DFT results

Task: estimate the r²SCAN+rVV10 result for CaPu$_3$Br$_8$ (R$\bar{3}$m, rhombohedral).
Answer: modulus of the Pu atomic spin moment with SO coupling 5.28 μ_B and total spin moment (SOC included) 17.59 μB per formula unit

Task: estimate the r²SCAN+rVV10 result for LaS (100) [Fm$\bar{3}$m] on a MoSi$_2$ (001) [I4/mmm] substrate.
Answer: work of separation W$_{sep}$ 1.87 J/m2, shortest film–substrate distance 2.89 angstrom and work function difference (film minus the substrate) -2.53 eV

Task: estimate the r2SCAN meta-GGA result for KBeScF6 (P21/m).
Answer: distance to the convex hull 0.0 meV atom⁻¹, cohesive energy 5.33 eV per atom and density 3.25 g cm⁻³

Q: What does HSE06 hybrid DFT give for La$_5$Al$_3$Ti$_3$O$_{18}$ (P$\bar{1}$, triclinic)?
A: The mean atomic volume is 11.6 A^3/atom.